La3Pt2Ge2 in Immm, #71 | optPBE-vdW | cell volume V: 361.6 Å³ | number of formula units Z: 2
Sc2GeSe4 in Fd-3m, #227 | PBEsol | unit-cell volume (Z = 8): 1402 Å³
PdAuCu3 in C2/c | EAM (force field) | unit-cell volume: 271.4 Å³ | number of atoms in the cell: 20
AuIn in Pm-3m, #221 | PBE | volume of the conventional unit cell: 43.09 Å³ | number of formula units Z: 1
LaNiRuP2 in I-4m2, #119 | r2SCAN | cell volume: 171.2 Å³ | number of atoms in the cell: 10 | volume per atom: 17.12 Å³
Hg2SSe in P3m1, #156 | vdW-DF-C09 | volume of the unit cell: 447.5 Å³ | number of formula units Z: 4
purple plague (AuAl2) in Fm-3m, #225 | SevenNet-0 (machine-learned potential) | unit cell volume: 223.0 Å³ | number of formula units Z: 4
Sc2HfZrRh12 in I4/mmm, #139 | PET-OMat-S (machine-learned potential) | cell volume (32 atoms): 487.4 Å³ | volume per atom: 15.23 Å³
Sc2GeO5 in P-1, #2 | r2SCAN | unit cell volume (32 atoms): 391.0 Å³
Cd(SCN)2 in C2/m, #12 | r2SCAN | volume of the unit cell: 278.2 Å³ | number of formula units Z: 2
Hf2ZrGeO8 in Pmm2, #25 | PBE | unit cell volume (12 atoms): 134.2 Å³
rock-salt CdTe in Fm-3m | PBEsol | cell volume V: 215.8 Å³ | number of formula units Z: 4
Li2SnN2 in P-3m1 | r2SCAN+rVV10 | unit cell volume (Z = 1): 49.55 Å³
cuprite Cu2O | PBEsol+D3 | volume of the conventional unit cell: 74.46 Å³ | number of formula units Z: 2 | volume per atom: 12.41 Å³
PbSiGe2 in P-4m2 | LDA | unit-cell volume: 101.0 Å³ | number of atoms in the cell: 4
TaNiAs in Pnma, #62 | PBEsol | unit-cell volume (12 atoms): 165.8 Å³
MnAg8 in I4/mmm, #139 | HSE06 (remark: not the ground state) | unit cell volume (18 atoms): 318.2 Å³
grossular (Ca3Al2Si3O12) | r2SCAN, at 300 K with vibrations | cell volume: 1682 Å³ | number of atoms in the cell: 160 | volume per atom: 10.51 Å³
HGaO2 in P213, #198 | r2SCAN | volume of the unit cell: 120.1 Å³ | number of formula units Z: 4
zinc-blende GaAs in F-43m, #216 | PET-OMAD-S (machine-learned potential) | volume of the unit cell (8 atoms): 181.7 Å³
ilmenite-type CuVO3 in R-3, #148 | r2SCAN+U | unit-cell volume (hexagonal axes): 296.1 Å³ | number of formula units Z: 6
AgCu2 in Cmcm, #63 | PBEsol | volume of the unit cell: 159.1 Å³ | number of atoms in the cell: 12
YRhPtZn in F-43m, #216 | PBEsol | volume of the conventional unit cell: 266.0 Å³ | number of atoms in the cell: 16
HgF2 in Fm-3m, #225 | r2SCAN | conventional cell volume: 172.1 Å³ | number of formula units Z: 4
In2GaAlSb4 in Amm2, #38 | HISS | volume of the unit cell: 502.6 Å³ | number of formula units Z: 2
Pt2InSn in Pmmn, #59 | r2SCAN | unit cell volume: 162.4 Å³ | number of formula units Z: 2
CaSn2ZnO4 in Imm2, #44 | HSE06+D3 | cell volume (Z = 2): 270.4 Å³
Mn4Ir3Al4 in P4/mmm, #123 | r2SCAN | unit cell volume (Z = 1): 160.4 Å³
LaFBrI in R3m, #160 | PET-MAD-S 1.6+D3(BJ) (machine-learned potential) | volume of the conventional unit cell (hexagonal axes, Z = 3): 346.6 Å³
BaPbNb2O6 in I4/mmm | PBEsol | cell volume: 266.5 Å³ | number of atoms in the cell: 20
K in Im-3m, #229 | HSE06+D3 | cell volume (2 atoms): 136.8 Å³
YbNi2Ge2 in I4/mmm, #139 | r2SCAN | volume of the unit cell: 159.1 Å³ | number of formula units Z: 2 | volume per atom: 15.91 Å³